Calculated properties

| Crystal | Space group | System | Method | Remark | Result |
|---|---|---|---|---|---|
| cubic InIr4Se8 | F-43m | - | r2SCAN | - | In 5s orbital occupancy per atom 1.1; centroid of the occupied In 5s PDOS (EF = 0) -5.98 eV; In 5p orbital occupancy per atom 1.5; Ir 5d orbital occupancy per atom 7.7; centroid of the occupied Ir 5d PDOS (EF = 0) -2.49 eV; Se 4p orbital occupancy per atom 4.3 |
| tetragonal Cu2S | - | Zn(Cu) | HSE06 | - | E(1+/0) - E_VBM 1.72 eV; E_CBM - E(1+/0) 0.02 eV |
| tetragonal Y2Pd3AlGe4 | P-4m2 | - | r2SCAN | - | Y 4d orbital occupancy per atom 2.0; centroid of the occupied Y 4d PDOS (EF = 0) -2.73 eV; Pd 4d orbital occupancy per atom 9.3; centroid of the occupied Pd 4d PDOS (EF = 0) -3.92 eV; Al 3p orbital occupancy per atom 2.1; centroid of the occupied Al 3p PDOS (EF = 0) -4.65 eV |
| VRhPd | I4mm | - | r2SCAN | - | V 3d PDOS at EF (states/eV/V atom) 1.10; Rh 4d PDOS at EF (states/eV/Rh atom) 0.51; Pd 4d PDOS at EF (states/eV/Pd atom) 0.28 |
| tetragonal ZrRh4Sn6 | I-42m | - | r2SCAN | - | ρλ along the worst axis 34.5 ×10⁻¹⁶ Ω m² |
| alpha-Y2Si2O7 | P-1 | - | r2SCAN | - | average electron effective mass 0.72 mₑ |
| monoclinic Cu2Ga2Te3Se | C2 | - | r2SCAN+rVV10 | - | shear modulus 29 GPa; elastic modulus 75 GPa |
| monoclinic K4Fe2O5 | P21/c | - | r2SCAN | - | TN 348 K; magnetic transition temperature (MFA) 1020 K; Weiss constant θ -1010 K |
| BiV0.75As0.25O4 | I41/a | random solid solution | r2SCAN | - | atomic volume 12.7 A^3/atom |
| ScSn2 | Cmmm | - | r2SCAN | - | ρλ along the worst axis 20.9 ×10⁻¹⁶ Ω m² |
| Cmcm ZrSi2(010) on P63mc BeO(10-10) | - | - | r2SCAN+rVV10 with HSE06 band edges | this method failed a lab check: a barrier's change between two metals on one substrate | electron Schottky barrier 4.38 eV; hole Schottky barrier 5.22 eV |
| AlVO4 | Cmcm | at 300 K | r2SCAN | - | cubic anharmonic force as a percentage of the harmonic force at classical thermal displacements 13; four-phonon share of heat-carrying phonon scattering in per cent 3; off-diagonal contribution to lattice thermal conductivity in percent 2 |
| orthorhombic AuInGeS3 | Cmcm | - | r2SCAN | - | Au 5d orbital occupancy per atom 9.5; normalized first moment of the occupied Au 5d projected density of states about the VBM -3.94 eV; In 5s orbital occupancy per atom 0.9; normalized first moment of the occupied In 5s projected density of states about the VBM -6.68 eV; In 5p orbital occupancy per atom 1.6; Ge 4s orbital occupancy per atom 1.8 |
| rhombohedral Sr3(BO3)2 | R-3c | - | r2SCAN | - | formation energy -3.10 eV per atom |
| cubic Zn3BeSe4 | P-43m | F(Se), at the defect's most favorable μ limit | r2SCAN with HSE06 band edges | - | ΔEf(q = +1) with the Fermi energy at the VBM 0.59 eV; ΔEf(q = -1) with the Fermi energy at the VBM 4.34 eV; ΔEf(q = -2) with the Fermi energy at the VBM 7.61 eV |
| orthorhombic Mg3Pt2Ag | Cmmm | - | r2SCAN | - | perceptual lightness L* 86; redness (a*) 1; CIELAB yellow-blue coordinate b* 1; C* 2 |
| Hf2Ga | I4/mcm | (112) surface | r2SCAN | - | work function φ 3.65 eV |
| SrAgAu2Ga2 | P-3m1 | - | r2SCAN | - | Sr 4d PDOS at EF (states/eV/Sr atom) 0.37; Ag 4d PDOS at EF (states/eV/Ag atom) 0.054; Au 5d PDOS at EF (states/eV/Au atom) 0.088; Ga 4s PDOS at EF (states/eV/Ga atom) 0.056; Ga 4p PDOS at EF (states/eV/Ga atom) 0.53 |
| triclinic BaSrCaWO6 | P-1 | holes in the valence band | r2SCAN+SOC | The holes are so heavy that they may hop rather than move in bands, which the calculation assumes | thermopower at 300 K for a doping level of 1e+18 cm⁻³ 810 μV K⁻¹; thermopower at 300 K for a doping level of 1e+19 cm⁻³ 612 μV K⁻¹; thermopower at 300 K for a doping level of 1e+20 cm⁻³ 413 μV K⁻¹; thermopower at 300 K for a doping level of 1e+21 cm⁻³ 216 μV K⁻¹ |
| monoclinic BiHfSe | C2/m | - | r2SCAN+rVV10 | - | Bi 6s orbital occupancy per atom 1.8; centroid of the occupied Bi 6s PDOS (EF = 0) -11.00 eV; Bi 6p orbital occupancy per atom 3.3; centroid of the occupied Bi 6p PDOS (EF = 0) -2.78 eV; Hf 5d orbital occupancy per atom 2.9; Se 4p orbital occupancy per atom 4.4 |
| monoclinic Ba2GdTaO6 | C2/m | - | r2SCAN | - | VBM offset between the two spin channels 0.17 eV; CBM offset between the two spin channels 0.23 eV |
| tetragonal BaO | P42/mmc | - | an optimally tuned hybrid (PBE-based) | - | tuned short-range Hartree–Fock exchange fraction 22.3 %; spatial spread of the Wannier orbital on which the hybrid functional is tuned 1.37 Å² |
| monoclinic Sr6Pd5O15 | C2 | Vac(O), crystallographic site 4c, frac. coords. [0.14, 0.85, 0.85] | r2SCAN with HSE06 band edges | - | E(0/1−) - E_VBM 1.72 eV; E_CBM - E(0/1−) 0.83 eV |
| monoclinic Rb2ThUN4 | P2/m | - | r2SCAN | - | average QTAIM charge of Rb 0.76 e; average QTAIM charge of Th 2.38 e; average QTAIM charge of U 2.47 e; average QTAIM charge of N -1.59 e |